We ran r2SCAN+rVV10 shifted to the HSE06 gap on SrCaZnSbP (space group Cmc21) and found that its refractive index n_a at 589 nm is 3.93, its b-axis refractive index at 589 nm is 3.54 and its refractive index along the c axis at 589 nm is 3.58.
When KVO(PO4) (space group P212121) is calculated with r2SCAN+U shifted to the HSE06 gap, the refractive index n_a at 589 nm is 1.59, the b-axis refractive index at 589 nm is 1.69 and the refractive index along the c axis at 589 nm is 1.75.
When Cd2NaO6Pu (space group #146) is calculated with r2SCAN shifted to the HSE06 gap, the ordinary refractive index at 589 nm is 2.36 and the refractive index along the c axis at 589 nm is 2.31.
When RbSb (space group P212121) is calculated with r2SCAN+rVV10 shifted to the HSE06 gap, the refractive index n_a at 589 nm is 3.45, the b-axis refractive index at 589 nm is 2.92 and the refractive index along the c axis at 589 nm is 3.17.
When C12H20MgN2 (space group #2) is calculated with r2SCAN+rVV10 shifted to the HSE06 gap, the index of refraction at 589 nm along a principal axis tilted 37° from b is 1.61, the index of refraction at 589 nm along a principal axis tilted 51° from a is 1.80 and the refractive index at 589 nm at 31° to the c axis is 1.95.
When C12H11CdN9O3 (space group #5) is calculated with r2SCAN+rVV10 shifted to the HSE06 gap, the refractive index at 589 nm at 47° to the c axis is 1.59, the b-axis refractive index at 589 nm is 1.70 and the index of refraction at 589 nm along a principal axis tilted 32° from a is 1.98.
We ran r2SCAN+rVV10 shifted to the HSE06 gap on FrGaSSe (space group #2) and found that its index of refraction at 589 nm almost perpendicular to the ab-plane is 2.09, its index of refraction at 589 nm along a principal axis tilted 8° from b is 2.18 and its refractive index n_a at 589 nm is 2.25.
We ran r2SCAN+rVV10 shifted to the HSE06 gap on MgSc2Br6 (space group C2/m) and found that its index of refraction at 589 nm along a principal axis tilted 25° from a is 2.03, its b-axis refractive index at 589 nm is 2.06 and its refractive index at 589 nm at 43° to the c axis is 2.66.
We ran r2SCAN+rVV10 shifted to the HSE06 gap on As2NiRb2 (space group #63) and found that its refractive index n_a at 589 nm is 3.60, its b-axis refractive index at 589 nm is 3.02 and its refractive index along the c axis at 589 nm is 3.59.
We ran r2SCAN+rVV10 shifted to the HSE06 gap on C4H8F2O6Pb2S2 (space group C2/c) and found that its b-axis refractive index at 589 nm is 1.77, its index of refraction at 589 nm almost perpendicular to the ab-plane is 1.77 and its index of refraction at 589 nm along a principal axis tilted 3° from a is 1.78.
We ran r2SCAN+rVV10 shifted to the HSE06 gap on Ba2Br2HgO2 (space group #12) and found that its b-axis refractive index at 589 nm is 1.93, its index of refraction at 589 nm almost perpendicular to the ab-plane is 1.94 and its index of refraction at 589 nm along a principal axis tilted 3° from a is 2.00.
As measured, BeSeO4(H2O)4 (orthorhombic) has a refractive index of 1.5101 (single crystal, at 486 nm, greatest principal value) and a refractive index of 1.5027 (single crystal, at 589 nm, greatest principal value). We ran r2SCAN+rVV10 shifted to the HSE06 gap on BeSeO4·4H2O (space group #64) and found that its refractive index n_a at 589 nm is 1.53, its b-axis refractive index at 589 nm is 1.53 and its refractive index along the c axis at 589 nm is 1.51.
When C2H13B11KNO (space group #12) is calculated with r2SCAN+rVV10 shifted to the HSE06 gap, the b-axis refractive index at 589 nm is 1.73, the index of refraction at 589 nm along a principal axis tilted 24° from a is 1.75 and the refractive index at 589 nm at 11° to the c axis is 1.81.
We ran r2SCAN+rVV10 shifted to the HSE06 gap on C17H11NO4 (space group #2) and found that its index of refraction at 589 nm along a principal axis tilted 12° from a is 1.71, its refractive index at 589 nm at 36° to the c axis is 1.88 and its index of refraction at 589 nm along a principal axis tilted 47° from b is 2.07.
We ran r2SCAN shifted to the HSE06 gap on Ag3Cl2F (space group #36) and found that its refractive index n_a at 589 nm is 2.08, its b-axis refractive index at 589 nm is 2.07 and its refractive index along the c axis at 589 nm is 2.08.
We ran r2SCAN+U shifted to the HSE06 gap on Br6I2K3U (space group #12) and found that its index of refraction at 589 nm along a principal axis tilted 23° from a is 0.82, its b-axis refractive index at 589 nm is 1.51 and its refractive index at 589 nm at 23° to the c axis is 1.53.